When hole carriers in trigonal YMgCuP2 in P3m1 is calculated with HSE06+SOC, the peak relaxation-time-normalized power factor at 300 K is 6.2 ×10¹⁰ W/(m K² s), the peak relaxation-time-normalized power factor at 600 K is 16 ×10¹⁰ W/(m K² s) and the peak relaxation-time-normalized power factor at 900 K is 33 ×10¹⁰ W/(m K² s). When hole carriers in hexagonal GaAlTe2 in P-6m2 is calculated with r²SCAN+SOC (remark: The undoped crystal's own electrons and holes change the coefficient by 10 μV/K or more up to 10¹⁸ per cm³ at 900 K, and the second set's often at heavier doping and lower temperature too. Those values hang on the gap, and on giving electrons and holes the same relaxation time. r2SCAN usually makes a gap too narrow. HSE06 gives these bands a gap of 1.10 eV), the peak relaxation-time-normalized power factor at 300 K is 3.6 ×10¹⁰ W/(m K² s) and the peak relaxation-time-normalized power factor at 600 K is 9.1 ×10¹⁰ W/(m K² s). When hole carriers in tetragonal In2TeS2 in I4_1md is calculated with HSE06+SOC, the peak relaxation-time-normalized power factor at 300 K is 7.6 ×10¹⁰ W/(m K² s), the peak relaxation-time-normalized power factor at 600 K is 10 ×10¹⁰ W/(m K² s) and the peak relaxation-time-normalized power factor at 900 K is 12 ×10¹⁰ W/(m K² s). We ran r²SCAN+SOC on free carriers (electrons) in molybdomenite (PbSeO3) and found that its peak relaxation-time-normalized power factor at 600 K with S at least 100 μV K⁻¹ in absolute value is 10 ×10¹⁰ W/(m K² s). When hole carriers in tetragonal NaCuTe in P4/nmm is calculated with HSE06+SOC, the peak relaxation-time-normalized power factor at 300 K with S at least 100 μV K⁻¹ in absolute value is 4.6 ×10¹⁰ W/(m K² s) and the peak relaxation-time-normalized power factor at 600 K with S at least 100 μV K⁻¹ in absolute value is 23 ×10¹⁰ W/(m K² s). We ran HSE06+SOC on hole carriers in orthorhombic IrSbS in Pca2_1 and found that its peak relaxation-time-normalized power factor at 300 K is 26 ×10¹⁰ W/(m K² s), its peak relaxation-time-normalized power factor at 600 K is 49 ×10¹⁰ W/(m K² s) and its peak relaxation-time-normalized power factor at 900 K is 61 ×10¹⁰ W/(m K² s). We ran r²SCAN+SOC on hole carriers in hexagonal BaAgSb in P6_3/mmc (remark: The undoped crystal's own electrons and holes change the coefficient by 10 μV/K or more up to 10¹⁸ per cm³ at 300 K, up to 10¹⁹ at 600 K and up to 10¹⁹ at 900 K, and the second set's often at heavier doping and lower temperature too. Those values hang on the gap, and on giving electrons and holes the same relaxation time. r2SCAN usually makes a gap too narrow. HSE06 gives these bands a gap of 0.33 eV) and found that its peak relaxation-time-normalized power factor at 300 K with S at least 100 μV K⁻¹ in absolute value is 1.6 ×10¹⁰ W/(m K² s), its peak relaxation-time-normalized power factor at 600 K with S at least 100 μV K⁻¹ in absolute value is 6.1 ×10¹⁰ W/(m K² s) and its peak relaxation-time-normalized power factor at 900 K with S at least 100 μV K⁻¹ in absolute value is 16 ×10¹⁰ W/(m K² s). When hole carriers in antifluorite Li2Te is calculated with r²SCAN+SOC, the peak relaxation-time-normalized power factor at 300 K is 7.6 ×10¹⁰ W/(m K² s), the peak relaxation-time-normalized power factor at 600 K is 22 ×10¹⁰ W/(m K² s) and the peak relaxation-time-normalized power factor at 900 K is 44 ×10¹⁰ W/(m K² s).